First-principles data

Task: estimate the DFT (r2SCAN) result for Gd<sub>2</sub>Ni<sub>7</sub> (R-3m, no. 166).
Answer: Gd 5d orbital occupancy per atom 2.4, mean energy of the filled gadolinium 5d states measured from the Fermi level -2.80 eV, Gd 4f orbital occupancy per atom 7.1, mean energy of the filled gadolinium 4f states measured from the Fermi level -4.82 eV, Ni 3d orbital occupancy per atom 8.8 and mean energy of the filled nickel 3d states measured from the Fermi level -1.98 eV

Task: estimate the DFT (r2SCAN) result for GaMg<sub>2</sub>NiO<sub>6</sub> (R3, no. 146) (on the lattice of Mg2PtGaO6).
Answer: average nearest-neighbor distance ⟨d<sub>NN</sub>⟩ 1.942 angstrom and average distance from the Ni site to its 6 nearest neighbors 1.921 angstrom

Task: estimate the r2SCAN+rVV10 result for Tl3Nd2ErSe6 (C2/m).
Answer: conduction-band effective mass at 2° from the a axis 0.52 mₑ, electron effective mass m<sub>e</sub>* along the b direction 0.69 mₑ and electron m* at 2° relative to the a–b plane normal 4.2 mₑ

Task: estimate the hybrid DFT (HSE06) result for AgO<sub>8</sub>ScSe<sub>2</sub> (R-3, no. 148).
Answer: computed VBM–CBM gap 4.63 eV

Q: What does DFT (r2SCAN) give for AgCuO<sub>4</sub>S (I-4, no. 82)?
A: The in-plane (ab) electron effective mass is 0.49 mₑ and the electron m* (∥ c) is 0.75 mₑ.

Q: What does HSEsol give for Mg3RhGa2 (Immm) (+2% uniaxial strain along [100]) (remark: doubtful: it relaxed to a cell whose proportions differ from the given one's by over 8%)?
A: The lowest zone-centre optic mode frequency (negative when imaginary) is 74.02 cm-1.

Task: estimate the r2SCAN+rVV10 result for amorphous C:H (8 at.% H, 2.359 g/cc) (remark: a learned potential made the glass).
Answer: harmonic heat capacity at 500 K 1.32 J g⁻¹ K⁻¹ and harmonic heat capacity at 600 K 1.50 J g⁻¹ K⁻¹

Q: What does DFT (r2SCAN) give for CdF<sub>12</sub>Ir<sub>2</sub> (C2/c, no. 15)?
A: The absolute local spin moment on Ir including SOC is 0.75 μ_B.

Q: What does DFT (r2SCAN) give for La2ScVS6 (P21/c)?
A: The net spin moment is 0.20 μB/atom.

Task: estimate the DFT (r2SCAN) result for Mg<sub>2</sub>Pd<sub>5</sub> (C2/c, no. 15).
Answer: electronic density of states at the Fermi level N(E<sub>F</sub>) 0.35 per eV per atom

Q: What does hybrid DFT (HSE06) give for a neutral vacancy on the Mg sublattice (next to 1 S and 3 Te) in ordered Mg<sub>0.5</sub>Zn<sub>0.5</sub>S<sub>0.75</sub>Te<sub>0.25</sub> (P3m1, no. 156) (32-atom cell, from the pure elements) (remark: doubtful: it includes the strain energy of another functional's geometry)?
A: The defect formation energy is 2.95 eV.

Q: What does DFT (r2SCAN) give for a dilute Cu solute in Zr2Ta4C5 (C2/m)?
A: The solution energy of Cu is 3.06 eV, the copper solution energy E<sub>sol</sub> at saturation is 3.06 eV, the change in crystal volume on incorporating a single copper impurity is 8.3 Å3 and the ΔH<sub>sol</sub>(saturation) − ΔH<sub>sol</sub>(elemental reference) is 0.00 eV.